formula & space group & theory & result \\
\hline
ordered Hf0.75Zr0.25O2 & P-43m & revPBE & cell volume V 136.7 Å³; number of atoms in the cell 12 \\
As2 Bi1 Ca4 Mg2 Sb1 & Cm & PBEsol & volume of the unit cell 551.8 Å³; number of formula units Z 2; volume per atom 27.59 Å³ \\